Crystal & Symmetry & Method & Result \\
\hline
C12H16N2O5S & P-1 & r2SCAN+rVV10 shifted to the HSE06 gap & long-wavelength refractive index 1.68; high-frequency dielectric constant ε∞ 2.82; refractive index n (λ = 589 nm) 1.71; birefringence in the long-wavelength limit 0.274; birefringence value (Δn) at λ = 589 nm 0.311; Abbe value 29 \\
potassium lead plutonium telluride (K2PbPuTe4) & P2/m & r2SCAN+rVV10 shifted to the HSE06 gap & long-wavelength refractive index 3.54; high-frequency dielectric constant ε∞ 12.5; refractive index n (λ = 589 nm) 2.97; birefringence in the long-wavelength limit 1.175; birefringence value (Δn) at λ = 589 nm 0.543; energy at which direct absorption first reaches 1 per micrometre 0.29 eV \\